DFT results

| Crystal | Symmetry | Functional | Remark | Result |
|---|---|---|---|---|
| stibioclaudetite (SbAsO3) | - | r2SCAN+D4 | - | volume of the unit cell 322.0 Å³; number of atoms in the cell 20; volume per atom 16.10 Å³ |
| fergusonite LaNbO4 | C2/c | PBE+D3 | - | unit cell volume 334.8 Å³; number of formula units Z 4 |
| CuH10As4O16 | P-1 | r2SCAN+rVV10 | - | cell volume 308.4 Å³; number of formula units Z 1; volume per atom 9.950 Å³ |
| SiC | Pmma | PET-OMat-S (machine-learned potential) | doubtful: it relaxed to a cell whose proportions differ from the given one's by over 8% | unit cell volume 43.13 Å³; number of atoms in the cell 4; volume per atom 10.78 Å³ |
| scandium thallium selenide (ScTlSe2) | R-3m | PET-OMat-S (machine-learned potential) | - | unit cell volume (hexagonal axes) 319.0 Å³; number of atoms in the cell 12; volume per atom 26.59 Å³ |
| Al3P2As | P3m1 | GFN1-xTB (tight binding) | - | cell volume (Z = 1) 128.7 Å³; volume per atom 21.46 Å³ |
| intermetallic La2Ru3CoAl4 | P-4m2 | HSE12s | - | unit cell volume (Z = 1) 186.0 Å³ |
| intermetallic Y3Ru | Pnma | r2SCAN | - | cell volume 429.6 Å³; number of formula units Z 4 |
| cesium copper neptunium bromide (Cs3Cu2NpBr9) | C2/m | r2SCAN+rVV10 | - | volume of the conventional unit cell 957.9 Å³; number of formula units Z 2; volume per atom 31.93 Å³ |
| chalcopyrite LiInTe2 | - | vdW-DF-cx | - | unit cell volume 531.2 Å³; number of atoms in the cell 16 |
| titanium vanadium aluminum carbide (TiV3Al2C2) | P3m1 | r2SCAN | - | volume of the conventional unit cell 98.16 Å³; number of formula units Z 1 |
| ReWS3Se | P3m1 | rVV10 | - | volume of the unit cell 231.9 Å³; number of formula units Z 2; volume per atom 19.32 Å³ |
| copper oxide (Cu2O) | P43212 | r2SCAN+D3(BJ)-ATM | - | cell volume 150.1 Å³; number of formula units Z 4 |
| indium tin sulfide (In2SnS) | Fdd2 | SevenNet-0 (machine-learned potential) | - | volume of the unit cell 1036 Å³; number of atoms in the cell 32; volume per atom 32.38 Å³ |
| full-Heusler Co2FeAl | - | PBE | - | conventional cell volume 185.0 Å³; number of formula units Z 4 |
| Cd2PoSe | P-4m2 | r2SCAN+rVV10 | - | unit cell volume 131.2 Å³; number of formula units Z 1 |
| intermetallic Y2ZrRh2 | Immm | r2SCAN | - | conventional cell volume (Z = 2) 221.5 Å³ |
| intermetallic Ca5CuPb3 | P63/mcm | r2SCAN | - | conventional cell volume 530.5 Å³; number of formula units Z 2 |
| titanium cadmium zinc boride (Ti4Cd2Zn2B7) | P-3m1 | r2SCAN | - | volume of the unit cell 341.4 Å³; number of formula units Z 2; volume per atom 11.38 Å³ |
| indium zirconium sulfide (InZrS2) | P-6m2 | r2SCAN | - | unit cell volume 95.72 Å³; number of formula units Z 1 |
| NaInGeF6 | P312 | LDA | doubtful: it relaxed to a cell whose proportions differ from the given one's by over 8% | cell volume 136.0 Å³; number of atoms in the cell 9 |
| Cu2Sb-type Mn2Sb | - | r2SCAN | - | cell volume (Z = 2) 113.6 Å³ |
| intermetallic BaCaZn2In2 | P-3m1 | r2SCAN | - | unit cell volume 163.8 Å³; number of formula units Z 1 |
| BaSrTiSnO6 | Pmmm | PBEsol | - | volume of the conventional unit cell (10 atoms) 130.0 Å³ |